Computed values

Within r2SCAN, Mg4RhBi [C2/c, monoclinic] is found to have an electron occupation of the 4d subshell per rhodium atom of 9.0, a centroid of the occupied Rh 4d PDOS (E_F = 0) of -2.15 eV, an electron occupation of the 6s subshell per bismuth atom of 1.9, a centroid of the occupied Bi 6s PDOS (E_F = 0) of -11.19 eV, an electron occupation of the 6p subshell per bismuth atom of 4.8 and a centroid of the occupied Bi 6p PDOS (E_F = 0) of -2.66 eV. Ag6Se2S [P4_2/mnm, tetragonal] was studied in HSE06, where its calculated smallest valence-to-conduction band separation at the same k-point equals 1.31 eV and its calculated band gap in the presence of spin-orbit coupling equals 0.90 eV.